{"compound": "Ba2PtRhN2", "space_group": "Pmmm", "method": "DFT (r2SCAN)", "nearest neighbours (Pt–N) [Å]": 1.91, "nearest neighbours (Rh–N) [Å]": 1.91, "nearest neighbours (Ba–N) [Å]": 2.83}